Ge1 Sn1 (C2/m) by PBEsol -> wavenumber of the lowest-lying optical phonon at the Brillouin zone centre (negative if imaginary) 40.09 1/cm
Eu1 Ge2 Ni2 (I4/mmm) by r2SCAN -> total magnetic moment per atom 0.00 μ_B/atom
Ca2 La1 Rh9 (R-3m) by r2SCAN -> unsigned quadrupole coupling constant (QCC) of La 37.5 MHz, highest nuclear quadrupole resonance frequency of lanthanum 8.03 MHz
Ni1 Sc1 Sn1 (P-62m) by r2SCAN -> Fermi-level DOS projected onto Sc 3d orbitals (per eV per Sc atom) 0.30, Fermi-level DOS projected onto Ni 3d orbitals (per eV per Ni atom) 0.25, Fermi-level DOS projected onto Sn 5s orbitals (per eV per Sn atom) 0.028, Fermi-level DOS projected onto Sn 5p orbitals (per eV per Sn atom) 0.15
Br1 N3 Pr6 S4 (Pnma) by r2SCAN shifted to the HSE06 gap -> refractive index at 589 nm for light polarized along a 2.65, refractive index at 589 nm for light polarized along b 2.63, index of refraction along c at a wavelength of 589 nm 2.69
Br2 F1 Tl1 V1 (P4/mmm) by r2SCAN+U+rVV10 shifted to the HSE06 gap -> long-wavelength limit of the optical refractive index n<sub>∞</sub> 2.10, optical dielectric constant 4.39, real refractive index (589 nm) 2.17, long-wavelength Δn 0.075, birefringence (λ = 589 nm) 0.079, absorption threshold for vertical transitions at α = 1 μm⁻¹ 3.32 eV
F-43m AlAs(110) on R3c BiFeO3(11-20) by r2SCAN+rVV10 -> work of separation (WoS) 1.99 J/m², shortest interatomic distance across the interface 1.75 Å, interfacial dipole 0.34 eV
C12H18BaN8O10 (C2) by r2SCAN+rVV10 (remark: without LO-TO splitting) -> top zone-centre optical mode 3491 1/cm
Ga2 Ge1 Mg1 O6 (R3) by SevenNet-0 (machine-learned potential) -> V/N 10.1 Å3/atom
Cs2 Mg2 Sn1 Te4 (C2/m) by r2SCAN+rVV10 -> Cs 5p orbital occupancy per atom 6.0, VBM-referenced center of mass of the occupied Cs 5p partial DOS -9.11 eV, Sn 5s orbital occupancy per atom 2.0, VBM-referenced center of mass of the occupied Sn 5s partial DOS -5.67 eV, Sn 5p orbital occupancy per atom 1.9, Te 5s orbital occupancy per atom 1.8
As5 La3 Ru1 (Cmce), spin polarization neglected by r2SCAN+rVV10 -> V/N 25.0 Å3/atom
Ir1 Lu1 O6 Ra2 (Fm-3m) by r2SCAN -> formation energy -2.55 eV/atom
α-quartz GeO2 (P3121), interstitial H by r2SCAN -> metastable trap level E<sub>t</sub> − E<sub>v</sub> (+/0) 4.15 eV
double perovskite Sr<sub>2</sub>CaWO<sub>6</sub> (P2<sub>1</sub>/c), holes in the valence band by HSE06 + spin-orbit coupling (remark: The holes are so heavy that they may hop rather than move in bands, which the calculation assumes) -> peak relaxation-time-normalized power factor at 300 K 12 ×10¹⁰ W/(m K² s)
Ca3 F2 Sn1 (Cmcm), conduction-band electrons by HSE06 + spin-orbit coupling -> Seebeck coefficient at 900 K and a carrier concentration of 1e+18 cm⁻³ -699 μV/K, Seebeck coefficient at 900 K and a carrier concentration of 1e+19 cm⁻³ -502 μV/K, Seebeck coefficient at 900 K and a carrier concentration of 1e+20 cm⁻³ -308 μV/K, Seebeck coefficient at 900 K and a carrier concentration of 1e+21 cm⁻³ -140 μV/K
LiRhSe2 (R-3m) by HSE06 -> onset energy of strong light absorption (abs. coeff. 10/μm) 2.047 eV, reflectivity at 589 nm 43.51 %, real refractive index (589 nm) 4.776, k at 589 nm 0.673, real refractive index (193 nm) 1.999, k at 193 nm 0.917
Ac1 Ba2 O6 Sb1 (C2/m) by HSE06 -> calculated band gap 5.35 eV
Pt1 Rh1 (R-3m) by r2SCAN (remark: without LO-TO splitting) -> top zone-centre optical mode 235 1/cm
Ge1 Si3 W1 Zr3 (Pm) by PBEsol -> formation energy -0.67 eV/atom
Ga2 Hf2 Mg1 (P4/mbm) by r2SCAN -> average QTAIM charge of Mg 1.52 e, average QTAIM charge of Hf 1.12 e, average QTAIM charge of Ga -1.88 e
C14 CaAl<sub>2</sub> by r2SCAN -> reflectivity at 450 nm 61 %, reflectivity at 550 nm 57 %, reflectivity at 633 nm 56 %, reflectivity at 650 nm 57 %
Ca1 K1 O4 Rb1 Sn1 (P2/m) by r2SCAN+D3(BJ) -> electron effective mass m* 0.35 m₀
Pt1 S4 Sn1 (P2/m) by r2SCAN+rVV10 -> C46 -5.1 GPa
Ag1 Ga1 Zn2 (R3m) by HSE06 -> wavenumber of the lowest-lying optical phonon at the Brillouin zone centre (negative if imaginary) 58.82 1/cm